Computed values

PET-OMAD-S+D3(BJ) (machine-learned potential) predicts that a sheet of BiSbSe2Te in C2/m (2 layers) has a cleaving energy of 0.7 J/m^2.
r²SCAN+rVV10 predicts that a sheet of 1T-Sc2CCl2 in P-3m1 (2 layers) has a cleaving energy of 0.3 J/m^2.
PBE+D3(BJ) gives a sheet of 4H-SnS2 in P63mc (4 layers) a cleaving energy of 0.3 J/m^2.
PET-OMat-S+D3(BJ) (machine-learned potential) predicts that an atomically thin sheet of Bi5SbSeTe8 in Cm, No. 8 (1 layer) has a cleaving energy of 0.4 J/m^2.
PET-MAD-S 1.6+D3(BJ) (machine-learned potential) predicts that an atomically thin sheet of MoSSe in P-3m1, No. 164 (2 layers) has a cleaving energy of 0.5 J/m^2.
PBE+D3(BJ) gives an atomically thin sheet of ordered Cd0.5Zn0.5Cl2 in C2/m, No. 12 (2 layers) a cleaving energy of 0.2 J/m^2.
PBE+D3(BJ) predicts that an atomically thin sheet of β-gallium selenide in P63/mmc, No. 194 (1 layer) has a cleaving energy of 0.3 J/m^2.
PBE+D3(BJ) predicts that an atomically thin sheet of niobium diselenide in P63/mmc, No. 194 (2 layers) has a cleaving energy of 0.6 J/m^2.
rVV10 predicts that an atomically thin sheet of PbCdTe2 in P63mc, No. 186 (3 layers) has a cleaving energy of 1.1 J/m^2.
rev-vdW-DF2 gives an atomically thin sheet of alpha-tin monoselenide (1 layer) a cleaving energy of 0.5 J/m^2.
MACE-MPA-0+D3(BJ) (machine-learned potential) predicts that a sheet of Bi2Te2S in R3m (2 layers) has a cleaving energy of 0.4 J/m^2.